DFT results

At the r2SCAN meta-GGA level, Ru2B3 (space group P63/mmc) shows a unit cell volume (10 atoms) of 93.67 Å³ and a volume per atom of 9.367 Å³. At the DFT (PBEsol) level, SnPdNiAu (space group P3m1) shows a unit cell volume (Z = 1) of 70.73 Å³ and a volume per atom of 17.68 Å³. At the rVV10 level, rock-salt ZnTe (space group Fm-3m) shows a unit cell volume of 199.5 Å³ and a number of formula units Z of 4. At the PBE+U level, NbVLi2O6 (space group R-3) shows a unit cell volume (hexagonal axes, Z = 3) of 305.5 Å³ and a volume per atom of 10.18 Å³. At the HSE06 hybrid DFT level, BiPtZr6Sb (space group P-6) shows a unit cell volume (9 atoms) of 199.4 Å³. According to DFT (PBEsol), YLiTe2 (space group R-3m) has a unit cell volume (hexagonal axes, 12 atoms) of 329.9 Å³. According to r2SCAN+rVV10, KScS2 (space group R-3m) has a unit cell volume (hexagonal axes, 12 atoms) of 272.2 Å³. At the N12 level, AlCuRuIr (space group F-43m) shows a unit cell volume of 208.3 Å³ and a number of formula units Z of 4. At the r2SCAN meta-GGA level, Cr3V3BP2 (space group P-62m) shows a unit cell volume (9 atoms) of 99.72 Å³. At the DFT (PBEsol) level, Pb2Pd (space group I4/mcm) shows a unit cell volume of 275.1 Å³ and a number of formula units Z of 4. According to PBE0, TaNiNdCaO6 (space group Pc) has a unit cell volume (20 atoms) of 241.0 Å³. According to DFT (PBE), AlGa5P6 (space group Cm) has a unit cell volume of 500.4 Å³ and a number of atoms in the cell of 24.